DFT results

## Al1 Ca1 O4 Sm1 (space group I4mm)
DFT-r2SCAN results
unit cell volume: 160.9 Å³
number of formula units Z: 2
volume per atom: 11.49 Å³

## orthorhombic NaTaO3 (space group Pnma)
DFT-PBEsol results
unit cell volume: 235.7 Å³
number of atoms in the cell: 20

## Li2 Nb1 O6 Ta1 (space group R3)
DFT-PBEsol results
unit cell volume (hexagonal axes): 314.8 Å³
number of atoms in the cell: 30
volume per atom: 10.49 Å³

## beta-LiPb (space group Pm-3m)
DFT-r2SCAN results
unit cell volume (2 atoms): 44.38 Å³
volume per atom: 22.19 Å³

## Si1 Te4 Tl2 Zn1 (space group I-42m)
DFT-r2SCAN results
unit cell volume (Z = 2): 501.6 Å³

## Co1 Sc2 Zr1 (space group P4/mmm)
DFT-r2SCAN results
unit cell volume (Z = 1): 78.96 Å³

## C1 F4 (space group I-43m)
r²SCAN+rVV10 results
unit cell volume (10 atoms): 132.3 Å³

## Al1 In1 Li2 S2 Se2 (space group C2)
DFT-HSE06 results
unit cell volume: 362.4 Å³
number of formula units Z: 2

## Cl4 I2 Rb2 Te1 (space group I4/m)
DFT-HSE06 results
unit cell volume: 688.8 Å³
number of atoms in the cell: 18

## fluorite-type CrH2
DFT-r2SCAN results
remark: not the ground state; doubtful
unit cell volume: 81.92 Å³
number of atoms in the cell: 12

## Co2 Cu4 Pt1 (space group Imm2)
EAM (force field) results
unit cell volume (Z = 2): 165.5 Å³

## Co2 Cr1 Mn1 (space group P4/mmm)
DFT-r2SCAN results
unit cell volume: 45.76 Å³
number of formula units Z: 1

## As3 Ga5 P2 (space group I-4m2)
DFT-PBEsol results
unit cell volume: 431.9 Å³
number of formula units Z: 2
volume per atom: 21.60 Å³

## C2 O6 Tl1 Y1 (space group R-3)
DFT-r2SCAN results
unit cell volume (hexagonal axes, Z = 3): 440.4 Å³

## MgZr3Rh4 (space group R-3m)
r²SCAN+D3(BJ)-ATM results
unit cell volume (hexagonal axes, Z = 3): 407.5 Å³

## As6 C6 Mn2 Ru1 (space group P-31m)
DFT-HSE06 results
unit cell volume: 339.9 Å³
number of formula units Z: 1

## Ga1 N1 Ti2 (space group P63/mmc)
PET-OMat-S (machine-learned potential) results
unit cell volume: 105.3 Å³
number of formula units Z: 2

## C1 Se2 (space group P42/mnm)
rVV10 results
unit cell volume: 176.3 Å³
number of formula units Z: 2

## Al1 As8 In7 (space group F-43m)
PET-MAD-S 1.6+D3(BJ) (machine-learned potential) results
unit cell volume: 1744 Å³
number of formula units Z: 4

## Cd5STe4 (space group Imm2)
DFT-r2SCAN results
unit cell volume: 660.5 Å³
number of formula units Z: 2

## Ta4AlC3 MAX phase
DFT-r2SCAN results
unit cell volume: 204.5 Å³
number of formula units Z: 2

## ZnHgTe2 (space group P-4m2)
PBE+D4 results
unit cell volume: 125.9 Å³
number of atoms in the cell: 4
volume per atom: 31.47 Å³

## SbS2 (space group C2/m)
DFT (LDA) results
unit cell volume: 257.8 Å³
number of atoms in the cell: 12

## Sc1 Se2 Tl1 (space group R-3m)
DFT (LDA) results
unit cell volume (hexagonal axes): 287.6 Å³
number of atoms in the cell: 12

## Ge1 Mg4 Mn4 Si2 Sn1 (space group I4mm)
DFT (LDA) results
unit cell volume: 374.6 Å³
number of formula units Z: 2
volume per atom: 15.61 Å³

## As1 P1 S6 Sr2 (space group R3)
MACE-MPA-0+D3(BJ) (machine-learned potential) results
unit cell volume (hexagonal axes): 747.3 Å³
number of formula units Z: 3
volume per atom: 24.91 Å³

## Ba1 S2 Y2 (space group I4/mmm)
SevenNet-l3i5 (machine-learned potential) results
remark: doubtful: it relaxed to a cell whose proportions differ from the given one's by over 8%
unit cell volume: 276.8 Å³
number of atoms in the cell: 10

## ZrTiO4 (space group Pmc21)
SevenNet-0 (machine-learned potential) results
unit cell volume: 229.7 Å³
number of atoms in the cell: 12

## Cl1 H1 I2 K2 O6 (space group Pca21)
DFT-r2SCAN results
unit cell volume: 848.6 Å³
number of atoms in the cell: 48

## Al1 V3 (space group Cmcm)
HSEsol results
unit cell volume (16 atoms): 211.8 Å³

## IrPdNi2Si2 (space group P4mm)
DFT-HSE06 results
unit cell volume (Z = 1): 73.28 Å³

## Al2 W1 Zn1 (space group I-4m2)
PET-MAD-S 1.6 (machine-learned potential) results
unit cell volume: 116.4 Å³
number of formula units Z: 2